At the HSE06 with spin–orbit coupling level, holes in ZrTi2Pt4Sb4 (space group No. 121) shows an absolute Seebeck coefficient S(T = 600 K) at doping level N = 1e+18 cm⁻³ of 714 μV/K, an absolute Seebeck coefficient S(T = 600 K) at doping level N = 1e+19 cm⁻³ of 516 μV/K, an absolute Seebeck coefficient S(T = 600 K) at doping level N = 1e+20 cm⁻³ of 322 μV/K and an absolute Seebeck coefficient S(T = 600 K) at doping level N = 1e+21 cm⁻³ of 148 μV/K.
At the r2SCAN with spin–orbit coupling level, holes in beta-tellurium trioxide shows an absolute Seebeck coefficient S(T = 600 K) at doping level N = 1e+18 cm⁻³ of 824 μV/K, an absolute Seebeck coefficient S(T = 600 K) at doping level N = 1e+19 cm⁻³ of 626 μV/K, an absolute Seebeck coefficient S(T = 600 K) at doping level N = 1e+20 cm⁻³ of 428 μV/K and an absolute Seebeck coefficient S(T = 600 K) at doping level N = 1e+21 cm⁻³ of 230 μV/K.